Computed values

We ran MACE-MPA-0 (machine-learned potential) on orthorhombic HLuO2 [No. 31] and found that its unit cell volume is 86.67 Å³ and its number of atoms in the cell is 8.
When orthorhombic BaSr3Te4 (barium strontium telluride) [No. 65] is calculated with DFT-PBEsol, the unit cell volume is 600.0 Å³, the number of formula units Z is 2 and the volume per atom is 37.50 Å³.
We ran MACE-MPA-0 (machine-learned potential) on trigonal MnTiHfCa3O9 [No. 156] and found that its volume of the conventional unit cell is 182.5 Å³, its number of atoms in the cell is 15 and its volume per atom is 12.16 Å³.
We ran DFT (r2SCAN) on Na4NiPdP4 [C2/m] and found that its unit cell volume is 404.8 Å³ and its number of atoms in the cell is 20.
We ran BLYP on tetragonal RbCsCaH4 (rubidium cesium calcium hydride) [No. 107] and found that its unit-cell volume (Z = 2) is 332.4 Å³.
We ran PET-MAD-S 1.6 (machine-learned potential) on NbN [Fm-3m] and found that its volume of the unit cell is 86.33 Å³, its number of atoms in the cell is 8 and its volume per atom is 10.79 Å³.
When monoclinic Al4N2PAs [No. 6] is calculated with PET-OMAD-S (machine-learned potential), the volume of the unit cell is 123.5 Å³ and the number of formula units Z is 1.
When NaPd2AlO6 [Cmcm] is calculated with r2SCAN+rVV10, the cell volume V is 501.2 Å³, the number of atoms in the cell is 40 and the volume per atom is 12.53 Å³.
We ran optB88-vdW on AgAuTe2 [P3m1] and found that its cell volume (Z = 1) is 127.8 Å³.
We ran DFT (r2SCAN) on K2Cd2SSe2 [C2/m] and found that its unit cell volume is 417.5 Å³ and its number of atoms in the cell is 14.
We ran DFT (r2SCAN) on rhombohedral La-Pd-Zn-Al compound LaPd4ZnAl2 [No. 166] and found that its volume of the conventional unit cell (hexagonal axes, 24 atoms) is 421.7 Å³ and its volume per atom is 17.57 Å³.
We ran DFT-PBEsol on BaC2 [C2/c] and found that its unit cell volume (Z = 4) is 270.5 Å³.
We ran DFT-PBEsol on tetragonal Bi2Ga5AsSb2 [No. 119] and found that its unit-cell volume (20 atoms) is 570.6 Å³.
When AgHgSbO4 [I-4] is calculated with DFT (r2SCAN), the volume of the unit cell is 238.3 Å³ and the number of atoms in the cell is 14.
When triclinic Bi2CaSiO6 [No. 1] is calculated with DFT (r2SCAN), the volume of the unit cell is 287.6 Å³ and the number of atoms in the cell is 20.
We ran DFT-PBEsol on Mn8Ga [I4/mmm] and found that its unit cell volume (18 atoms) is 193.4 Å³.
We ran vdW-DF2 on cryolite-type YK3F6 [No. 14] and found that its volume of the conventional unit cell is 386.8 Å³ and its number of formula units Z is 2.
We ran DFT (r2SCAN) on tetragonal Ni4Pt2Co2Si3Ge [No. 107] and found that its unit-cell volume (24 atoms) is 290.5 Å³.
We ran OFR2 on Ti5Mo [P-1] and found that its unit cell volume is 99.13 Å³ and its number of atoms in the cell is 6.
We ran DFT (r2SCAN) on Cs2KAlF6 [P1] and found that its cell volume is 363.6 Å³ and its number of atoms in the cell is 20.
We ran r2SCAN+U on tetragonal VNbOF5 [No. 107] and found that its volume of the unit cell (Z = 2) is 253.9 Å³ and its volume per atom is 15.87 Å³.
We ran DFT (r2SCAN) on RbRhTe2 [P-3m1] and found that its unit cell volume (4 atoms) is 118.8 Å³.
When orthorhombic Cr2SiO4 [No. 70] is calculated with DFT-PBE, the cell volume V (Z = 8) is 634.1 Å³.
When cubic Al3InN4 (aluminum indium nitride) [No. 215] is calculated with PET-MAD-S 1.6 (machine-learned potential), the unit cell volume is 92.68 Å³ and the number of formula units Z is 1.